{"compound": "Hf₃MnB₇", "space_group": "Cmcm", "method": "r²SCAN + SOC", "magnetic anisotropy constant [MJ/m³]": 1.03, "magnetic anisotropy energy [meV per magnetic atom]": 0.69, "spin magnetisation [T]": 0.18}
{"compound": "CrRh₄CuAl₂", "space_group": "P4/mmm", "method": "r²SCAN + SOC", "magnetic anisotropy constant [MJ/m³]": 0.58, "magnetic anisotropy energy [meV per magnetic atom]": 0.38}